Within r²SCAN+U, monoclinic Li₃Ti₃VO₈ (space group C2/m) is found to have a hull distance of 48 meV atom⁻¹ and a density of 3.84 g/cc.

Within r²SCAN+U, orthorhombic CaCuF₄ (space group Pnc2) is found to have a hull distance of 73 meV atom⁻¹ and a density of 3.98 g/cc.

monoclinic Cs₂KPuCl₆ (space group P2₁/c) was studied in r²SCAN+rVV10, where its hull distance equals 10 meV atom⁻¹, its crystal binding energy relative to isolated atoms equals 3.84 eV atom⁻¹, its density equals 3.64 g/cc and its formation energy with SOC equals -2.425 eV atom⁻¹.

Within r²SCAN, trigonal Cs₃NaMo₂O₈ (space group P-3m1) is found to have a hull distance of 4 meV atom⁻¹, a crystal binding energy relative to isolated atoms of 4.92 eV atom⁻¹ and a density of 4.30 g/cc.

Within r²SCAN, orthorhombic Nd₂SnS₅ (space group Pbam) (remark: 4f levels left out) is found to have a hull distance of 0.0 meV atom⁻¹, a density of 5.32 g/cc and a formation energy with SOC of -1.686 eV atom⁻¹. When it is measured, the density is 5.504 g/cm³ (orthorhombic, calculated from X-ray cell).

monoclinic nickel(III) phosphate (space group P2₁/c) was studied in r²SCAN+U, where its hull distance equals 207 meV atom⁻¹ and its density equals 2.79 g/cc.

rhombohedral Cu₃TaSe₃S (space group R3m) was studied in r²SCAN, where its hull distance equals 0.0 meV atom⁻¹, its crystal binding energy relative to isolated atoms equals 4.40 eV atom⁻¹, its density equals 5.98 g/cc and its formation energy with SOC equals -0.631 eV atom⁻¹.

Within r²SCAN, apatite-type NaSr₃Y(PO₄)₃F (space group P-3) is found to have a hull distance of 0.0 meV atom⁻¹, a crystal binding energy relative to isolated atoms of 5.85 eV atom⁻¹ and a density of 4.03 g/cc.

triclinic CuV₂Te₂O₁₀ (space group P-1) was studied in r²SCAN, where its hull distance equals 1 meV atom⁻¹, its crystal binding energy relative to isolated atoms equals 4.77 eV atom⁻¹, its density equals 5.40 g/cc and its formation energy with SOC equals -1.687 eV atom⁻¹.

monoclinic Fr₂TcF₇ (space group C2/c) was studied in r²SCAN, where its hull distance equals 0.0 meV atom⁻¹, its density equals 5.79 g/cc and its formation energy with SOC equals -2.686 eV atom⁻¹.

tetragonal InVCl₂F (space group P4/mmm) was studied in r²SCAN+U, where its hull distance equals 66 meV atom⁻¹ and its density equals 4.02 g/cc.

monoclinic Cs₂Ni₃PuF₁₂ (space group C2/m) was studied in r²SCAN+U, where its hull distance equals 39 meV atom⁻¹ and its density equals 5.10 g/cc.

RbLu(SO4)2 (space group P2/c) was studied in r²SCAN, where its hull distance equals 0.0 meV atom⁻¹, its crystal binding energy relative to isolated atoms equals 5.06 eV atom⁻¹ and its density equals 4.45 g/cc.

Within r²SCAN+rVV10, monoclinic Ba₄NTe (space group C2/c) is found to have a hull distance of 55 meV atom⁻¹, a crystal binding energy relative to isolated atoms of 3.68 eV atom⁻¹, a density of 4.18 g/cc and a formation energy with SOC of -0.978 eV atom⁻¹.

Within r²SCAN+rVV10, triclinic PdSeICl (space group P-1) is found to have a hull distance of 31 meV atom⁻¹, a crystal binding energy relative to isolated atoms of 2.87 eV atom⁻¹, a density of 5.41 g/cc and a formation energy with SOC of -0.388 eV atom⁻¹.

trigonal BiSF (space group P3m1) was studied in r²SCAN+rVV10, where its hull distance equals 73 meV atom⁻¹, its crystal binding energy relative to isolated atoms equals 3.54 eV atom⁻¹, its density equals 7.19 g/cc and its formation energy with SOC equals -1.236 eV atom⁻¹.